First-principles data

[r²SCAN] Sr2Ni4InGe3 [P-4m2, tetragonal]: nickel 3d occupation number per atom = 8.9, barycentre of the filled part of the Ni 3d band referenced to the Fermi energy = -1.78 eV, indium 5s occupation number per atom = 1.3, barycentre of the filled part of the In 5s band referenced to the Fermi energy = -5.78 eV, indium 5p occupation number per atom = 2.3, barycentre of the filled part of the In 5p band referenced to the Fermi energy = -3.10 eV
[r²SCAN] Zn2SnGeP4 [I-4, tetragonal]: electron mass m* in the basal (ab) plane = 0.27 m_0, conduction-band effective mass along c = 0.30 m_0
[r2SCAN+rVV10] Sn6Te5S [C2/m, monoclinic]: N_5s(EF) of Sn in states/(eV·Sn atom) = 0.00, N_5p(EF) of Sn in states/(eV·Sn atom) = 0.008, N_5s(EF) of Te in states/(eV·Te atom) = 0.002, N_5p(EF) of Te in states/(eV·Te atom) = 0.001, N_3p(EF) of S in states/(eV·S atom) = 0.001
[GGA-PBEsol] RbCaAuS2 [Cmme, orthorhombic]: lowest zone-center optical phonon frequency (negative if imaginary) = -34.62 cm⁻¹, orientationally averaged electronic relative permittivity εr,∞ = 4.447, isotropically averaged refractive index n(λ → ∞) = 2.109
[LAK] NbWCr2 [Fm-3m, cubic], on the lattice of VWCr2: electronic DOS in a window of about ±0.2 eV centered on the Fermi energy = 0.409 states/eV per atom, mean Fermi velocity ⟨vF⟩ = 6.289 10⁵ m/s, spin polarisation near the Fermi level = -39.21 %, largest on-site spin moment = 0.856 μ_B
[HSE06+SOC] junction between InAs and CdMgSe (Cd content 37.5%) on GaAs0.1875Sb0.8125(110): ΔEv (InAs relative to Cd0.375Mg0.625Se) = 1.431 eV, computed band gap of InAs = 0.340 eV, computed band gap of Cd0.375Mg0.625Se = 2.553 eV
[r²SCAN] Gd(OH)2Cl [P2_1/m, monoclinic]: paramagnetic Curie temperature θp = -2.2 K
[r2SCAN+rVV10] ZrSn2Se4 [Pbam, orthorhombic]: maximum phonon frequency = 237 cm⁻¹, highest LO phonon frequency at Γ = 237 cm⁻¹, mean phonon frequency = 123 cm⁻¹, ΘD from the first moment of the phonon DOS = 235 K, max. phononic bandgap width = 0 cm⁻¹, E_ZPE = 22.8 meV per atom